DFT results

formula	space group	functional	result
ZnPaF6	#225	r2SCAN	sizes of spin moments (with spin-orbit coupling, Pa) 0.75 μB; net spin moment (with spin-orbit coupling) 0.95 μB per formula unit
MnTa2Se4	C2/m	r2SCAN	sizes of spin moments (with spin-orbit coupling, Mn) 4.24 μB
Rb2LiUCl6	#225	r2SCAN+U	sizes of spin moments (with spin-orbit coupling, U) 2.59 μB; net spin moment (with spin-orbit coupling) 2.90 μB per formula unit
LiUTiSe4	#74	r2SCAN	sizes of spin moments (with spin-orbit coupling, U) 1.96 μB; sizes of spin moments (with spin-orbit coupling, Ti) 0.82 μB; net spin moment (with spin-orbit coupling) 2.91 μB per formula unit
EuPu2H8	#71	r2SCAN	sizes of spin moments (with spin-orbit coupling, Eu) 6.48 μB; sizes of spin moments (with spin-orbit coupling, Pu) 4.13 μB; net spin moment (with spin-orbit coupling) 16.66 μB per formula unit
Cr5Ir	#123	r2SCAN	sizes of spin moments (with spin-orbit coupling, Ir) 0.13 μB; net spin moment (with spin-orbit coupling) 3.01 μB per formula unit
V12FePt3	#47	r2SCAN	sizes of spin moments (with spin-orbit coupling, Fe) 1.93 μB
RhPt9Zn2	#123	r2SCAN	sizes of spin moments (with spin-orbit coupling, Rh) 0.73 μB
Pb2Mn2CrO9	P-1	r2SCAN+U	sizes of spin moments (with spin-orbit coupling, Mn) 2.60 μB; net spin moment (with spin-orbit coupling) 5.99 μB per formula unit
GaUBr6	#12	r2SCAN+rVV10	sizes of spin moments (with spin-orbit coupling, U) 1.16 μB
Fe2PdPt	Cmmm	r2SCAN	sizes of spin moments (with spin-orbit coupling, Fe) 3.28 μB; sizes of spin moments (with spin-orbit coupling, Pd) 0.38 μB; sizes of spin moments (with spin-orbit coupling, Pt) 0.42 μB; net spin moment (with spin-orbit coupling) 7.08 μB per formula unit
Cs2NaCmF6	#225	r2SCAN	sizes of spin moments (with spin-orbit coupling, Cm) 6.17 μB; net spin moment (with spin-orbit coupling) 6.83 μB per formula unit
Pu(BH4)2	R-3m	r2SCAN	sizes of spin moments (with spin-orbit coupling, Pu) 4.84 μB; net spin moment (with spin-orbit coupling) 5.87 μB per formula unit
CsAgAmTe3	#63	r2SCAN+rVV10	sizes of spin moments (with spin-orbit coupling, Am) 5.83 μB; sizes of spin moments (with spin-orbit coupling, Te) 0.17 μB
Nb3WS8	#160	r2SCAN+rVV10	sizes of spin moments (with spin-orbit coupling, Nb) 0.45 μB; net spin moment (with spin-orbit coupling) 2.57 μB per formula unit
RbPbVBr6	#5	r2SCAN+U+rVV10	sizes of spin moments (with spin-orbit coupling, V) 1.86 μB; net spin moment (with spin-orbit coupling) 2.00 μB per formula unit
Pb2MgFeO6	#146	r2SCAN+U	sizes of spin moments (with spin-orbit coupling, Fe) 3.93 μB
Tl2NpCl6	#14	r2SCAN+U	sizes of spin moments (with spin-orbit coupling, Np) 2.73 μB; net spin moment (with spin-orbit coupling) 2.87 μB per formula unit
Co2Ti3Sb(PO4)6	#1	r2SCAN+U	sizes of spin moments (with spin-orbit coupling, Co) 2.67 μB; net spin moment (with spin-orbit coupling) 5.00 μB per formula unit
Rb4TlZn3F12	#229	r2SCAN	sizes of spin moments (with spin-orbit coupling, Tl) 0.18 μB
Ac6PuO12	#148	r2SCAN+U	sizes of spin moments (with spin-orbit coupling, Pu) 2.02 μB; net spin moment (with spin-orbit coupling) 1.88 μB per formula unit